EAM (force field) run on Pt2FeMg (P4/mmm), (001)-plane biaxial strain: +1%, cell clamped out of plane (remark: doubtful: it relaxed to a cell whose proportions differ from the given one's by over 8%) finished: lowest optical phonon frequency at Γ (imaginary shown as negative) = 68.22 cm⁻¹
DFT-r2SCAN run on O_As at the Al0.5Ga0.5As/GaAs(001) interface, 0.78·10¹⁴ at./cm² finished: interfacial segregation energy relative to bulk GaAs = -1.05 eV, interfacial segregation energy relative to bulk Al0.5Ga0.5As = -0.01 eV
DFT-HSE06 run on β-SiC, boron–boron complex (B_{C}–B_{C}) finished: Eb (positive = bound) for (B_{C}–B_{C})• from B_{C}× + B_{C}• = 0.98 eV, Eb (positive = bound) for (B_{C}–B_{C})× from B_{C}× + B_{C}× = 1.05 eV, Eb (positive = bound) for (B_{C}–B_{C})′ from B_{C}′ + B_{C}× = 0.55 eV, Eb (positive = bound) for (B_{C}–B_{C})′′ from B_{C}′ + B_{C}′ = -0.46 eV
DFT-r2SCAN run on InAu7Ge2 (I4/mmm) finished: enthalpy of formation = 0.03 eV/atom
DFT-PBEsol run on CoCu3Al6 (P3m1), -1.5% uniaxial strain along [1-100] finished: atomic volume = 14.0 Å³ per atom
DFT-r2SCAN run on ZnMg30CaO32 (P4/mmm) finished: size of the Zn NMR quadrupolar coupling CQ = 17.2 MHz, highest ν_NQR(Zn) = 5.16 MHz
DFT-HSE06 run on RuO2 (P2_1/c) finished: ε∞ = 14.1, refractive index n = 3.75, Δn = 0.446, reflectance in the transparent region below the gap = 0.336, electronic part of the polarisability (αel) = 5.93 Å³ per formula unit
DFT-r2SCAN run on Al3Au3Sr (Pmmn) finished: CIELAB lightness = 81, CIELAB a* (+ red, − green) = 9, yellowness (b*) = 11, C* = 14
DFT-r2SCAN run on Al4CuNi2Pt (P4mm) finished: atomic volume = 12.7 Å³ per atom
PET-OMAD-S (machine-learned potential) run on Ag2Si3 (P-3m1) (remark: without LO-TO splitting) finished: highest phonon wavenumber at q = 0 (without LO–TO splitting) = 460 cm⁻¹
DFT-r2SCAN run on Y2CuGa3 (P3m1) finished: wavelength at the reflectance minimum = 400 nm, R at the reflectance dip = 45 %
DFT-r2SCAN run on BaB2S4 (Cc), at 600 K finished: median group speed of heat-carrying modes in the direction of poorest heat conduction = 2.0 km s⁻¹, median τph (heat carriers, lowest-κ direction) = 3.7 ps
r²SCAN+rVV10 run on La4SbSe2S (Imma) finished: wavelength at the reflectance minimum = 670 nm, R at the reflectance dip = 13 %
DFT-r2SCAN run on In5Mg3 (I4/mmm) finished: absorption cross section per unit volume of a small sphere in water from 400 to 700 nm = 4.7 μm²/μm³, absorption cross section per unit volume of a small sphere in water from 700 to 1350 nm = 1.4 μm²/μm³
DFT-PBEsol run on La4MnPdN4 (Cmmm) finished: enthalpy of formation = -1.17 eV/atom
DFT-r2SCAN run on Cu3Mg (P-4m2) finished: enthalpy of formation = -0.06 eV/atom
DFT-r2SCAN run on V3Se4 (C2/m) (remark: may be too low, without LO-TO splitting) finished: phonon cut-off frequency ν_max = 302 cm⁻¹
DFT (LDA) run on AuZr2 (I4/mcm) finished: D(E) averaged from about 0.2 eV below to about 0.2 eV above EF = 1.269 states/eV per atom
DFT-r2SCAN run on RhCoSrAs2 (I-4m2) finished: maximum integrated spin magnetization within an atomic sphere = 1.47 μ_B
mBEEF run on CaCu3O4 (Cmmm) finished: largest atomic spin magnetic moment = 0.560 μ_B
DFT-r2SCAN run on La2PdAu3Sn2 (P3m1), 119Sn Mössbauer spectrum finished: average isomer shift relative to CaSnO3 or SnO2 = 1.84 mm/s
DFT-r2SCAN run on B1 BaO finished: vibrational Helmholtz energy A_vib at 50 K = 29 meV per atom, vibrational Helmholtz energy A_vib at 100 K = 24 meV per atom, vibrational Helmholtz energy A_vib at 200 K = 2 meV per atom, vibrational Helmholtz energy A_vib at 298 K = -30 meV per atom, vibrational Helmholtz energy A_vib at 600 K = -173 meV per atom, vibrational Helmholtz energy A_vib at 1000 K = -422 meV per atom
DFT-PBEsol run on ZnTi2N (P6_3/mmc) finished: atomic volume = 12.8 Å³ per atom
r²SCAN+U run on Ca2HoUO6 (R3) finished: electron DOS mass mde = 7.4 m0, effective density of states in the conduction band at 300 K = 5.1e+20 cm⁻³, splitting between the lowest CB and the next like-spin CB = 0.00 eV, energy offset to the CBM of the other spin channel = 0.20 eV, density-of-states mass md* for holes = 37 m0, effective valence band density of states (300 K) = 5.8e+21 cm⁻³
r²SCAN-L run on RuMg2H6 (Fm-3m), external pressure of 6 GPa (remark: doubtful) finished: directional harmonic mean hole mass ⟨1/mh*⟩⁻¹ = 7.747 m0
r²SCAN+rVV10 run on SnBiNaCl6 (P-31c) finished: closest Bi–Cl contact distance = 2.72 angstrom, closest Na–Cl contact distance = 2.75 angstrom, closest Sn–Cl contact distance = 2.83 angstrom
DFT-r2SCAN run on HfRu2Ge (Fm-3m) finished: CIELAB lightness = 77, CIELAB a* (+ red, − green) = -4, yellowness (b*) = 5, C* = 6
DFT-r2SCAN run on PdRuTa2 (P4/mmm) finished: CIELAB lightness = 81, CIELAB a* (+ red, − green) = -2, yellowness (b*) = 2, C* = 2
AFQMC run on AgH2N (P-421m) finished: cohesive energy = 2.874 eV/atom
PET-OMat-S (machine-learned potential) run on InMoCa2N (P4/mmm) finished: lowest optical phonon frequency at Γ (imaginary shown as negative) = 17.82 cm⁻¹
DFT-HSE06 run on PaNaCsCl6 (P-31c) finished: calculated VBM–CBM gap = 3.48 eV
r²SCAN+rVV10 run on C2H5CdN3O5S (P-1) finished: C44 = 18.6 GPa, C55 = 17.6 GPa, C66 = 16.0 GPa, C14 = -5.2 GPa, C15 = -10.4 GPa, C16 = 0.2 GPa